First-principles data

* diamond cubic Si (Fd-3m), In on Si's site next to interstitial Cr: r2SCAN pairing energy for In$_{\mathrm{Si}}^{1-}$ + Cr$_{\mathrm{i}}^{1+}$ → (In$_{\mathrm{Si}}$–Cr$_{\mathrm{i}}$)$^{0}$ (isolated defects minus complex) 0.53 eV
* CaFe$_4$Al$_8$ (I4/mmm): r2SCAN shear modulus of elasticity 81 GPa, E-modulus 192 GPa
* RhPt$_2$Ag (P4/mmm): r2SCAN mean Rh Bader volume 13.4 Å^3, mean Pt Bader volume 16.8 Å^3, mean Ag Bader volume 14.7 Å^3
* AgMnOTe (P4/nmm): r2SCAN total DOS at the Fermi energy calculated with SOC 0.23 per eV per atom
* TiGeMoO$_6$ (P$\bar{3}$1c): r²SCAN+U phonon cut-off frequency ν$_{max}$ 763 cm-1, arithmetic mean of the phonon frequencies 394 cm-1, θ$_D$ (from mean phonon frequency) 755 K, largest frequency gap in the phonon band structure 30 cm-1, E$_{ZPE}$ 73.2 meV per atom, specific heat capacity at constant volume c$_V$ (T = 298 K) 0.527 kJ/(kg K)
* ordered Rb$_{0.5}$K$_{0.5}$Te (P$\bar{6}$2m): r²SCAN+rVV10 energy above hull (E$_{hull}$) 28 meV per atom, energy of cohesion 2.69 eV per atom, ρ$_{calc}$ 3.55 g cm⁻³, energy of formation including the spin-orbit interaction -0.991 eV per atom
* LiMn2Ge (Fm-3m): r2SCAN average volume per atom 14 Å³ per atom
* otavite (CdCO$_3$): r2SCAN temperature coefficient of the band gap at 300 K -1.21 meV/K, band gap ZPR -536 meV, ΔE$_g$ at 300 K relative to the static-lattice gap -763 meV, ΔE$_g$ (0 K → 300 K) -227 meV, Tr(ε$_∞$)/3 3.10
* MoSb$_2$O$_6$ (P$\bar{1}$), valence-band holes: r²SCAN + SOC thermoelectric power at 300 K and a carrier density of 1e+18 cm⁻³ 640 μV/K, thermoelectric power at 300 K and a carrier density of 1e+19 cm⁻³ 442 μV/K, thermoelectric power at 300 K and a carrier density of 1e+20 cm⁻³ 246 μV/K, thermoelectric power at 300 K and a carrier density of 1e+21 cm⁻³ 68 μV/K
* perovskite SrUO$_3$: HSE06 calculated bandgap 2.4 eV
* CuNiPt$_2$O$_6$ (Cmmm): r²SCAN+U calculated minimum direct energy gap 0.32 eV, calculated band gap in the presence of spin-orbit coupling 0.31 eV
* TbCu4In (F-43m, #216): r2SCAN Tb 5d partial density of states at the Fermi level per eV per Tb atom 0.058, Cu 3d partial density of states at the Fermi level per eV per Cu atom 0.010, In 5s partial density of states at the Fermi level per eV per In atom 0.00, In 5p partial density of states at the Fermi level per eV per In atom 0.080
* Rb$_2$LiAsO$_4$ (Cmc2$_1$): r2SCAN B/G ratio 2.86, longitudinal sound velocity 3.81 km s⁻¹, transverse wave speed c$_T$ 1.86 km s⁻¹, average speed of sound 2.09 km s⁻¹, Debye characteristic temperature 243 K, κ$_L$,min 0.64 W m-1 K-1
* ZrRuRhGa (F$\bar{4}$3m): r2SCAN interband contribution to ε$_2$ at 3 eV 18, interband contribution to ε$_2$ at 5 eV 14
* SiO$_2$ (Cc), Al substituting for Si, site 4a at 0 0.13 0, in the growth that favours it most: r²SCAN with HSE06 band edges (remark: further charges may be stable) formation energy at the VBM for charge state 0 1.60 eV, formation energy at the VBM for charge state -1 4.38 eV
* Pt(111) on a LiYF$_4$(112) (scheelite structure) substrate: r²SCAN+rVV10 with HSE06 band edges E$_c$ − E$_F$ at the interface 5.24 eV